Calculated properties

[PBEsol] Co3In2O8 in C2/m, #12, compare: mixture: PBEsol equilibrium volume = 10.36 Å^3/atom, PBEsol formation enthalpy ΔH_f at 0 K = -1.294 eV/atom, highest PBEsol on-site magnetic moment = 0.33 Bohr magnetons